DFT results

| Formula | Symmetry | Functional | Result |
|---|---|---|---|
| PtAgCu5Al | R3m | PET-OMat-S (machine-learned potential) | conventional cell volume (hexagonal axes) 322.1 Å³; number of formula units Z 3; volume per atom 13.42 Å³ |
| Y3Sc4GaN8 | Pmmm | GGA-PBEsol | conventional cell volume 195.5 Å³; number of formula units Z 1; volume per atom 12.22 Å³ |
| In$_5$Mg$_3$Pt$_4$ | P$\bar{4}$3m | OFR2 | conventional cell volume 251.2 Å³; number of atoms in the cell 12 |
| CuPt$_3$S$_4$O$_{16}$ | P$\bar{1}$ | r²SCAN | volume of the conventional unit cell 342.7 Å³; number of formula units Z 1; volume per atom 14.28 Å³ |